Simulation summary

1. tetragonal LaCrSi (P4/nmm): DFT-r2SCAN (remark: another spin order may be lower) total magnetic moment 2.82 μB per formula unit
2. Mo6NiSe8 (R-3): DFT (LDA) total magnetic moment 0.00 μB per formula unit
3. cubic MoFe4Cu (F-43m): DFT-r2SCAN total magnetic moment 7.19 μB per formula unit
4. trigonal Pu2O2S (P-3m1): DFT (LDA) (remark: other calculations of this phase find no net moment) total magnetic moment 10.00 μB per formula unit
5. monoclinic Li4PbMnO6 (C2/c): r2SCAN+U total magnetic moment 0.00 μB per formula unit
6. L12 Mn3Ir (Pm-3m): MS2 total magnetic moment 1.46 μB per formula unit
7. rhombohedral Mn4Co4CuSn (R-3m): DFT-PBE total magnetic moment 17.09 μB per formula unit
8. monoclinic NiPt17S36 (P2/m): r2SCAN+rVV10 total magnetic moment 0.00 μB per formula unit
9. monoclinic SbAsO4 (P2_1/m): r2SCAN+rVV10 total magnetic moment 0.00 μB per formula unit
10. orthorhombic Ba3SrCr4O12 (Pmmm): DFT-r2SCAN (remark: another spin order may be lower) total magnetic moment 8.0 μB per formula unit
11. triclinic Al2TaO5 (P1): DFT-r2SCAN total magnetic moment 0.00 μB per formula unit
12. trigonal Mn2VCl6 (P-31m): r2SCAN+U total magnetic moment 7.00 μB per formula unit
13. rhombohedral KInO2 (R-3m): r2SCAN+rVV10 total magnetic moment 0.00 μB per formula unit
14. trigonal Mn3VSe8 (P-3m1): r2SCAN+rVV10 (remark: another spin order may be lower) total magnetic moment 10.17 μB per formula unit
15. tetragonal Na2CaNpF8 (I-4m2): r2SCAN+U total magnetic moment 3.0 μB per formula unit
16. PrAg2Cd (Fm-3m): DFT-r2SCAN (remark: 4f moments left out) total magnetic moment 0.00 μB per formula unit
17. cubic Cr3Ga (Fm-3m): HSE12 total magnetic moment 3.29 μB per formula unit
18. monoclinic Ca3SnV4(PO4)8 (Cm): DFT-HSE06 (remark: the magnetic order is undecided) total magnetic moment 0.00 μB per formula unit
19. tetragonal Rb2LiDyCl6 (I4/m): r2SCAN+rVV10 (remark: 4f moments left out) total magnetic moment 0.00 μB per formula unit
20. monoclinic Sc6Hf4C8Bi (P2_1/m): DFT-r2SCAN total magnetic moment 0.00 μB per formula unit
21. triclinic Rb12AuU5Br36 (P-1): r2SCAN+U (remark: the magnetic order is undecided) total magnetic moment 9.00 μB per formula unit
22. L10 NiFe (P4/mmm): DFT-PBEsol total magnetic moment 3.31 μB per formula unit
23. Mo2AlGe3 (P3212): DFT-r2SCAN total magnetic moment 0.00 μB per formula unit
24. orthorhombic Sc2Ni2In (Cmmm): DFT-PBEsol total magnetic moment 0.00 μB per formula unit
25. tetragonal CeSiO4 (I4_1/amd): DFT-HSE06 total magnetic moment 0.00 μB per formula unit
26. trigonal CoCl2 (P-3m1): DFT-HSE06 (remark: other calculations of this phase find no net moment) total magnetic moment 3.0 μB per formula unit
27. CoSi2 (Pnma): DFT-r2SCAN total magnetic moment 0.00 μB per formula unit
28. AlB2-type VB2: HSEsol total magnetic moment 0.00 μB per formula unit
29. Mg2Pt2Ga (Immm): DFT-r2SCAN total magnetic moment 0.00 μB per formula unit
30. Ba3SrIn2 (Pmc21): DFT-r2SCAN total magnetic moment 0.00 μB per formula unit
31. cubic CoNb (Pm-3m): MS1 total magnetic moment 1.82 μB per formula unit
32. orthorhombic Cs4Mo3O10(OH)2 (Fdd2): DFT-r2SCAN total magnetic moment 0.00 μB per formula unit